First-principles data

Mg4VO5 (space group P-3m1), temperature: 300 by r2SCAN+U (remark: without scattering by spins) → directionally averaged isotopically pure lattice thermal conductivity κ_lat at 300 K from the Boltzmann transport equation with r²SCAN+U 29.38 W/m·K